Computed values

[PET-OMat-S (machine-learned potential)] hexagonal nickel germanide (Ni₂Ge) in P6̄2m, hexagonal: volume of the unit cell (9 atoms) = 108.0 Å³
[DFT (r2SCAN)] orthorhombic bismuth tungsten oxide (Bi₂WO₆) in Fmm2, orthorhombic: volume of the unit cell (Z = 4) = 502.9 Å³
[DFT (r2SCAN)] rhombohedral barium lead hafnium oxide (BaPbHf₂O₆) in R3, rhombohedral: volume of the unit cell (hexagonal axes) = 432.9 Å³, number of formula units Z = 3, volume per atom = 14.43 Å³
[DFT (r2SCAN)] monoclinic intermetallic Cd₃Au₃Ag₂ in C2/m, monoclinic (remark: doubtful: two programs disagree under PBEsol): volume of the unit cell (Z = 2) = 294.1 Å³
[r2SCAN+rVV10] RuSbS in P21/c: volume of the unit cell = 219.8 Å³, number of formula units Z = 4, volume per atom = 18.32 Å³
[DFT (LDA)] orthorhombic CdB₂O₄ in Cccm, orthorhombic: volume of the unit cell (28 atoms) = 257.4 Å³
[PET-MAD-S 1.6 (machine-learned potential)] orthorhombic magnesium cobalt oxide (MgCo₂O₄) in Pmmn, orthorhombic: volume of the unit cell = 264.7 Å³, number of atoms in the cell = 28
[HSE12] monoclinic BiSb₃In₄O₁₂ in Pm, monoclinic: volume of the unit cell (20 atoms) = 267.4 Å³
[HSE06+D3] CdI2-type CoBr₂ (remark: D3 may have made this false): volume of the unit cell = 71.73 Å³, number of formula units Z = 1
[MACE-MPA-0 (machine-learned potential)] orthorhombic intermetallic FeIr₃ in Fmmm, orthorhombic: volume of the unit cell = 223.5 Å³, number of atoms in the cell = 16
[r2SCAN+rVV10] orthorhombic PbCsBr₂Cl in Cmcm, orthorhombic: volume of the unit cell (20 atoms) = 723.8 Å³
[DFT (r2SCAN)] tetragonal vanadium zinc silicide (V₂ZnSi₃) in P4/mmm, tetragonal: volume of the unit cell = 81.24 Å³, number of formula units Z = 1
[DFT (r2SCAN)] La3RuGa in Fmmm: volume of the unit cell (Z = 8) = 1056 Å³, volume per atom = 26.41 Å³
[DFT-PBEsol] cubic InGeSb in P2₁3, cubic: volume of the unit cell = 316.0 Å³, number of formula units Z = 4
[r2SCAN+rVV10] rhombohedral actinium rhodium chloride (Ac₂RhCl) in R3̄m, rhombohedral: volume of the unit cell (hexagonal axes) = 375.0 Å³, number of atoms in the cell = 12
[DFT (LDA)] cubic lithium platinum hydride (Li₂PtH₆) in Fm3̄m, cubic: volume of the unit cell = 277.8 Å³, number of formula units Z = 4